formula, symmetry, method, remark, result
Cu₄O₃, "I4̄3d, no. 220", r2SCAN meta-GGA, -, total magnetization per formula unit 0.00 μ_B
Ca₄Ga₂As₂S₃, "P6₃/mmc, no. 194", r2SCAN meta-GGA, -, magnetic moment per formula unit 0.00 μB
BaSrBiFeO₆, "F4̄3m, no. 216", r2SCAN+U, -, total magnetic moment 0.00 μB per formula unit
titanium diarsenide, "Pnnm, no. 58", GGA-PBEsol, -, total magnetic moment 0.00 μB per formula unit
CoNiBeSi, F-43m, r2SCAN meta-GGA, -, total magnetization per formula unit 1.2 μ_B
Hf₂TaTiO₈, "C222, no. 21", GGA-PBEsol, another spin order may be lower, total magnetic moment per formula unit 0.60 μB
Co₃Cu, "P4/mmm, no. 123", HSE06 hybrid DFT, "doubtful: the run may have ended in a false, metastable or unconverged electronic or spin state; another spin order may be lower", total magnetic moment 5.78 μB per formula unit
MnAlO₃, "R3̄, no. 148", PBEsol+SOC, not the ground state, net magnetic moment 4.00 μB/formula unit
O3-NaScO₂, -, r2SCAN+rVV10, -, total spin moment per formula unit 0.00 μB
VWCo₂Sb₂, "P4̄m2, no. 115", r2SCAN meta-GGA, another spin order may be lower, net magnetic moment 2.98 μB per formula unit
InZr₃N₅, "Cmc2₁, no. 36", r2SCAN meta-GGA, -, magnetic moment 0.00 μB/formula unit
cesium cobalt trichloride, "P6₃/mmc, no. 194", GGA-PBE, other calculations of this phase find no net moment, total magnetic moment 3.0 μB per formula unit
Rb2PtHg, Fm-3m, r2SCAN meta-GGA, -, total spin moment 0.00 μB per formula unit
KRu₃O₆, "P1̄, no. 2", r2SCAN+rVV10, -, net moment per formula unit 0.00 μB
Na₈Tl₆Co₂O₉, "P3̄, no. 147", r2SCAN meta-GGA, another spin order may be lower, total spin moment 6.08 μB/formula unit
Cu₂VO₃(PO₄), "Cc, no. 9", r2SCAN+U+rVV10, -, total spin moment per formula unit 0.00 μB
LiRuO₂, "C2/m, no. 12", r2SCAN meta-GGA, -, net moment per formula unit 0.00 μB
SrGdAgS₃, "C2/m, no. 12", r2SCAN+rVV10, -, total magnetic moment per formula unit 0.00 μB
VNi, "Pm3̄m, no. 221", HSE06 hybrid DFT, another spin order may be lower, total magnetic moment per formula unit 3.00 μB
Cs2PrTe2I, P-3m1, r2SCAN meta-GGA, 4f moments left out, magnetic moment 0.00 μB/formula unit
CsKHfCl6, P63mc, r2SCAN meta-GGA, -, net moment per formula unit 0.00 μB
spinel-like lithium cobalt oxide, -, HSE06 hybrid DFT, -, total magnetic moment 0.00 μB per formula unit
TaCoP, "Pnma, no. 62", r2SCAN meta-GGA, -, total magnetic moment 0.74 μB/formula unit
BaMnRuP₂, "I4̄m2, no. 119", r2SCAN meta-GGA, -, magnetic moment 2.04 μB/formula unit